Q: What does PBEsol give for Fe3Pt3Sb2As (P-6, no. 174) (remark: another spin order may be lower)?
A: The total spin moment per formula unit is 8.19 μB.

Task: estimate the r²SCAN+D4 result for Si(NH3)H4 (R3m, no. 160).
Answer: total spin moment per formula unit 0.00 μB

Task: estimate the r2SCAN result for La2MnPd9 (P4/mmm).
Answer: total spin moment per formula unit 0.00 μB

Task: estimate the r2SCAN result for TaCr (Pm-3m, no. 221) (remark: the magnetic order is undecided).
Answer: total spin moment per formula unit 0.8 μB

Task: estimate the r2SCAN result for LaRhSbO (P4/nmm).
Answer: total spin moment per formula unit 0.00 μB

Q: What does r²SCAN+D3(BJ) give for VSn3SSe7 (Pm, no. 6) (remark: another spin order may be lower)?
A: The total spin moment per formula unit is 1.01 μB.

Task: estimate the r2SCAN result for CaTh3C2 (I4/mmm, no. 139).
Answer: total spin moment per formula unit 0.00 μB

Task: estimate the PBE+D2 result for Ti2Cl3I3 (Pm, no. 6).
Answer: total spin moment per formula unit 0.19 μB

Task: estimate the r²SCAN+U result for KMnSn3O8 (Cm) (remark: the magnetic order is undecided).
Answer: total spin moment per formula unit 4.00 μB

Task: estimate the vdW-DF-cx result for ScBi2FeO6 (C2/m, no. 12) (remark: another spin order may be lower).
Answer: total spin moment per formula unit 2.47 μB

Task: estimate the PBE result for Fe2PtPd (Pmmm, no. 47) (remark: another spin order may be lower).
Answer: total spin moment per formula unit 6.57 μB

Task: estimate the r²SCAN+rVV10 result for Th(PO4)Cl (Pbcm, no. 57).
Answer: total spin moment per formula unit 0.00 μB